Calculated properties

MgCuAl in Imma, at 5 GPa by DFT (r2SCAN) -> density of states within about 0.2 eV of the Fermi level 0.198 states/eV per atom
Si4GeSn3 in P2, -1.2% uniaxial strain along [001] by DFT-PBEsol -> density of states within about 0.2 eV of the Fermi level 0.042 states/eV per atom, energy relative to the unstrained cell 0.838 meV/atom, uniaxial stress, positive in tension -0.866 GPa
La2Sr, thin (110)-oriented layer, roughly 8 Å in thickness, outermost Sr sites occupied by Ca by DFT-PBEsol -> density of states within about 0.2 eV of the Fermi level 1.683 states/eV per atom
SiSn in P3m1, +2.4% biaxial strain in the (10-10) plane, other dimensions held by HISS -> density of states within about 0.2 eV of the Fermi level 0.075 states/eV per atom
Al3Ni2Ru in P-3m1, +1.5% biaxial strain parallel to (11-20), zero out-of-plane strain by MS-PBEl -> density of states within about 0.2 eV of the Fermi level 0.524 states/eV per atom
1T-tantalum disulfide in P-3m1, uniaxial [11-20] strain of +1.2% by rVV10 -> density of states within about 0.2 eV of the Fermi level 0.565 states/eV per atom, mean Fermi velocity 4.791 10⁵ m/s, energy relative to the unstrained cell 1.298 meV/atom, uniaxial stress, positive in tension 1.632 GPa
Zn2Au2Sr in P4/nmm, (100) face, thickness t = 4.5 Å by DFT (r2SCAN) (remark: doubtful: the k-mesh, or the interpolation on it, may be too coarse) -> density of states within about 0.2 eV of the Fermi level 0.347 states/eV per atom
CoGe (cobalt monogermanide) in Pnma, (001) face, thickness t = 12.1 Å by DFT (r2SCAN) -> density of states within about 0.2 eV of the Fermi level 0.724 states/eV per atom
RuAgCo2Al4 in I4/mmm by DFT (r2SCAN) -> density of states within about 0.2 eV of the Fermi level 0.335 states/eV per atom, shear modulus (Hill average) 101.7 GPa, Young's modulus (Hill average) 256.9 GPa, elastic constant C11 312.5 GPa, elastic constant C12 104.8 GPa, elastic constant C13 138.7 GPa
Hf2CCd in R3m, on the lattice of Hf2CSn by r2SCAN+rVV10 -> density of states within about 0.2 eV of the Fermi level 0.538 states/eV per atom, mean Fermi velocity 3.936 10⁵ m/s
ZnMo2N in P63/mmc by MS0 -> density of states within about 0.2 eV of the Fermi level 0.348 states/eV per atom
NiPdCo in Imm2, -0.8% (001) biaxial strain by DFT-PBEsol -> density of states within about 0.2 eV of the Fermi level 0.929 states/eV per atom, mean Fermi velocity 3.116 10⁵ m/s, spin polarisation near the Fermi level -69.78 %, largest spin moment on one atom 1.846 μB, magnetocrystalline anisotropy (positive for an easy axis) -0.012 meV/atom, magnetocrystalline anisotropy per volume (positive for an easy axis) -0.165 MJ/m³
NiIr3 in I4/mmm, (100) face, thickness t = 3.7 Å by hybrid DFT (HSE06) -> density of states within about 0.2 eV of the Fermi level 1.083 states/eV per atom
BaPdRhGe2 in I-4m2, on the lattice of BaCoRhGe2 by DFT (r2SCAN) -> density of states within about 0.2 eV of the Fermi level 0.602 states/eV per atom, Drude plasma energy (mean over directions) 3.846 eV, Drude plasma energy (in the basal plane) 3.901 eV, Drude plasma energy (along c) 3.735 eV, resistivity times mean free path, ρλ (mean over directions) 15.81 10⁻¹⁶ Ω m², resistivity times mean free path, ρλ (in the basal plane) 14.54 10⁻¹⁶ Ω m²
Mg3CuO4 in R-3m by MS-PBEl -> density of states within about 0.2 eV of the Fermi level 0.517 states/eV per atom, spin polarisation near the Fermi level -100 %, largest spin moment on one atom 0.657 μB
Pd2ZrAg in P4/mmm by DFT-PBEsol -> density of states within about 0.2 eV of the Fermi level 0.362 states/eV per atom, mean Fermi velocity 5.516 10⁵ m/s, shear modulus (Hill average) 50.92 GPa, Young's modulus (Hill average) 138.2 GPa, elastic constant C11 198.9 GPa, elastic constant C12 172.0 GPa